Computed values

* cubic CaAgBi in No. 216: PET-OMat-S (machine-learned potential) unit cell volume (Z = 4) 342.4 Å³